At the LDA against the same mixture relaxed again level, Au₅Li₆Na (space group Immm) (compare: mixture) shows a LDA decomposition energy (compound minus competing-phase mixture) of 21 meV per atom.
According to LDA against the same mixture relaxed again, ZnHf₂Ge₂As₂ (space group P-4m2) (compare: mixture) has a LDA decomposition energy (compound minus competing-phase mixture) of 13 meV per atom.